DFT results

We ran the learned potential PET-MAD, at its own relaxed structure and not DFT's on SrMgSbF (P4/nmm) and found that its V_atom (MLIP) is 23.45 Å³/atom, its formation energy calculated with a machine-learned force field (MLFF) is -2.170 eV per atom and its energy above competing phases from a machine-learned potential is 11 meV atom⁻¹.
When NaCuGe (Cmcm) is calculated with the learned potential PET-MAD, at its own relaxed structure and not DFT's, the V_atom (MLIP) is 16.70 Å³/atom, the formation energy calculated with a machine-learned force field (MLFF) is -0.055 eV per atom and the energy above competing phases from a machine-learned potential is 89 meV atom⁻¹.